Calculated properties

* C$_6$H$_{16}$Cl$_2$N$_2$Pd [Cc, no. 9]: r²SCAN+rVV10 NN H–C separation 1.09 Å, NN N–C separation 1.48 Å, NN N–Pd separation 2.07 Å, NN Pd–Cl separation 2.32 Å
* Li$_2$InGaSe$_4$ [I$\bar{4}$, no. 82]: r²SCAN+rVV10 NN Ga–Se separation 2.41 Å, NN Li–Se separation 2.51 Å, NN In–Se separation 2.59 Å
* Ag$_4$Cu$_6$F$_{19}$ [I23, no. 197]: DFT-r2SCAN NN Cu–F separation 1.88 Å, NN Ag–F separation 2.32 Å
* Ba$_2$Au$_2$In [P4/mbm, no. 127]: DFT-r2SCAN minimum Au–Au interatomic distance 2.92 Å, NN Ba–Au separation 3.24 Å, NN Au–In separation 3.38 Å
* MgMo2O7 [P21]: DFT-r2SCAN NN Mo–O separation 1.69 Å, NN Mg–O separation 1.99 Å
* NaTl$_2$RhF$_6$ [Fm$\bar{3}$m, no. 225]: DFT-r2SCAN NN Rh–F separation 1.99 Å, NN Na–F separation 2.25 Å, NN Tl–F separation 3.00 Å
* KBr2Cl4 [I-42d]: r²SCAN+rVV10 NN Br–Cl separation 2.36 Å, NN K–Cl separation 3.15 Å
* C$_{20}$H$_{24}$N$_4$O$_6$ [P$\bar{1}$, no. 2]: r²SCAN+rVV10 NN H–N separation 1.02 Å, NN H–O separation 1.07 Å, NN C–H separation 1.08 Å, NN C–O separation 1.23 Å, minimum C–C interatomic distance 1.33 Å, NN C–N separation 1.34 Å
* FrH$_5$I$_2$O$_6$F$_4$ [P2$_1$/c, no. 14]: DFT-r2SCAN NN H–O separation 0.99 Å, NN I–O separation 1.77 Å, NN I–F separation 2.00 Å, NN Fr–F separation 3.15 Å
* MgNi14Cu [Amm2]: DFT-r2SCAN minimum Ni–Ni interatomic distance 2.44 Å, NN Ni–Cu separation 2.47 Å, NN Mg–Cu separation 2.48 Å
* Ba2PdNbO6 [Fm-3m]: DFT-r2SCAN NN Nb–O separation 1.98 Å, NN Pd–O separation 2.11 Å, NN Ba–O separation 2.90 Å
* Ba$_3$Ca$_2$Mg$_3$ [Immm, no. 71]: DFT-r2SCAN NN Ca–Mg separation 3.46 Å, NN Ba–Mg separation 3.75 Å
* Ca4Pu3RuN8 [R-3m]: DFT-r2SCAN NN Ru–N separation 2.30 Å, NN Pu–N separation 2.31 Å, NN Ca–N separation 2.49 Å
* V$_5$W(PO$_4$)$_6$ [P1, no. 1]: r²SCAN+U NN P–O separation 1.49 Å, NN W–O separation 1.92 Å, NN V–O separation 1.93 Å
* TlSrGaF$_6$ [P312, no. 149]: DFT-r2SCAN NN Ga–F separation 1.90 Å, NN Sr–F separation 2.41 Å, NN Tl–F separation 2.81 Å
* HfRhGe$_2$ [Pbam, no. 55]: DFT-r2SCAN minimum Ge–Ge interatomic distance 2.42 Å, NN Rh–Ge separation 2.48 Å, NN Hf–Ge separation 2.73 Å
* Cs$_4$CdF$_6$ [R$\bar{3}$c, no. 167]: DFT-r2SCAN NN Cd–F separation 2.26 Å, NN Cs–F separation 2.91 Å
* Ba$_4$As$_2$S [I$\bar{4}$2d, no. 122]: r²SCAN+rVV10 NN Ba–As separation 3.22 Å, NN Ba–S separation 3.23 Å
* ScPd$_2$ [Pnma, no. 62]: DFT-r2SCAN NN Sc–Pd separation 2.73 Å
* copper(II) fluorosulfate (CuS$_2$O$_6$F$_2$) [P$\bar{1}$, no. 2]: r²SCAN+rVV10 NN S–O separation 1.43 Å, NN S–F separation 1.56 Å, NN Cu–O separation 1.96 Å
* Mg$_2$RhPt [Fm$\bar{3}$m, no. 225]: DFT-r2SCAN NN Mg–Pt separation 2.69 Å, NN Mg–Rh separation 2.69 Å
* Ba2(CN2)BrCl [Cm]: r²SCAN+rVV10 NN C–N separation 1.23 Å, NN Ba–N separation 2.77 Å, NN Ba–Br separation 3.19 Å, NN Ba–Cl separation 3.21 Å
* BaZn$_2$Sn$_2$O$_7$ [I4/mmm, no. 139]: DFT-r2SCAN NN Sn–O separation 2.02 Å, NN Zn–O separation 2.09 Å, NN Ba–O separation 2.94 Å
* Rb$_3$BP$_2$ [C2/c, no. 15]: r²SCAN+rVV10 NN B–P separation 1.77 Å, NN Rb–B separation 3.18 Å